compound, space group, method, absorption cross section per unit volume of a small sphere in water from 400 to 700 nm [μm²/μm³], absorption cross section per unit volume of a small sphere in water from 700 to 1350 nm [μm²/μm³]
Sc₂IrZn, P4/mmm, DFT-r2SCAN, 20, 5.5
La₄PdIn₃, P4/mmm, DFT-r2SCAN, 19, 5.4
CsInGe, P4/nmm, DFT-r2SCAN, 13, 3.5
Hf4PTe5, C2/m, r2SCAN+rVV10, 16, 4.5